Calculated properties

Calculations on tetragonal HfGaSbO6 in P42nm, #102 with DFT-r2SCAN yield a shear modulus of 107 GPa, a Young's modulus of 276 GPa, a Poisson ratio of 0.29, a density of 7.55 g/cm³, a hydrostatic bulk modulus of 213 GPa and a universal anisotropy index of 1.2. Calculations on the TaB2–InGaP2 (001) interface with r2SCAN with HSE06 band edges (remark: this method failed a lab check: a barrier's change between two contacts on one III–V crystal; this method failed a lab check: a barrier's change between two nitrides or other such compounds on Si or Ge) yield an electron barrier of 0.63 eV and a hole barrier of 1.10 eV. Calculations on CaAu6Si2 in P4/mmm with DFT-r2SCAN yield a reflectance (450 nm) of 51 %, a reflectance (550 nm) of 57 %, a reflectance (633 nm) of 63 % and a reflectance (650 nm) of 64 %. With DFT-HSE06, we obtain for monoclinic YCm3(PO4)4 in Cm, #8 a computed band gap of 7.0 eV. Calculations on orthorhombic AuSr2 in Pnnm, #58 with DFT-r2SCAN yield a lowest optical phonon at the zone centre (negative if imaginary) of 36.81 cm⁻¹. Calculations on cubic IrTcZr2 in Fm-3m, #225 with DFT-r2SCAN yield an interband ε2 (0.5 eV) of 38, an interband ε2 (0.75 eV) of 33, an interband ε2 (1 eV) of 26, an interband ε2 (1.25 eV) of 23, an interband ε2 (1.5 eV) of 24 and an interband ε2 (2 eV) of 28. With DFT (LDA), we obtain for a substitutional Sb impurity at the Te site (site 3 of 3) in trigonal Mo2W2S5Te3 in P3m1, #156 (1 out of 9) (remark: doubtful) a net spin moment of the cell of 0.017 μB and a largest spin moment on one atom of 0.003 μB. Calculations on monoclinic PtZnY2O6 in P21/c, #14 with DFT-r2SCAN yield an energy above hull of 43 meV/atom, a cohesive energy of 5.73 eV/atom, a density of 7.66 g/cm³ and a formation energy with spin-orbit coupling of -2.497 eV/atom.